Computed values

## vanadia (V₂O₅) (space group C2/m), S-for-O substitution (S_O), site 4i at 0.15 0 0.48
r²SCAN+rVV10 with HSE06 band edges results
remark: further charges may be stable
emission width at 300 K (hole capture at charge +2): 0.61 eV

## KPO3 (space group P21/c), S on O's site, site 4e at 0.27 0.55 0.03
r²SCAN with HSE06 band edges results
remark: further charges may be stable
emission width at 300 K (electron capture at charge +2): 1.13 eV

## Zn₄(P₂S₆)₃ (space group C2/m), Br-for-S substitution (Br_S), site 8j at 0.08 0.35 0.34
r²SCAN+rVV10 with HSE06 band edges results
emission width at 300 K (hole capture at charge 0): 0.52 eV

## trilithium niobate (Li₃NbO₄) (space group P2/c), interstitial H atom (Hᵢ)
r²SCAN with HSE06 band edges results
remark: further charges may be stable
emission width at 300 K (hole capture at charge -1): 1.08 eV

## Ca₂TiSnSi₂O₁₀ (space group P1̄), Al-for-Sn substitution (Al_Sn)
r²SCAN with HSE06 band edges results
emission width at 300 K (electron capture at charge 0): 0.83 eV

## ternary skutterudite Ge₃Ir₂S₃, Br-for-S substitution (Br_S), site 18f at 0.03 0.19 0.83
r²SCAN with HSE06 band edges results
emission width at 300 K (hole capture at charge -1): 0.35 eV

## barium calcium tungsten oxide (Ba₂CaWO₆) (space group I4/m), Ca antisite on the Ba site (Ca_Ba)
r²SCAN with HSE06 band edges results
emission width at 300 K (electron capture at charge +1): 0.74 eV

## MgBeSn₂P₄ (space group I4̄), Mg vacancy (V_Mg)
r²SCAN with HSE06 band edges results
remark: further charges may be stable
emission width at 300 K (hole capture at charge -2): 0.20 eV

## 2H-barium nickel trioxide (space group P6₃/mmc), Cl-for-O substitution (Cl_O)
r²SCAN with HSE06 band edges results
remark: further charges may be stable
emission width at 300 K (hole capture at charge 0): 0.49 eV

## Ba3InSe4Br (space group I4/mcm), Sn on In's site
r²SCAN+rVV10 with HSE06 band edges results
emission width at 300 K (hole capture at charge 0): 0.46 eV

## monoclinic lanthanum dititanate, O vacancy (V_O), site 2a at 0.4 0.76 0.06
DFT-HSE06 results
remark: further charges may be stable
emission width at 300 K (hole capture at charge +1): 0.69 eV